First-principles data

r²SCAN run on MgMnNiGa (F-43m) finished: unit cell volume (16 atoms) = 225.9 Å³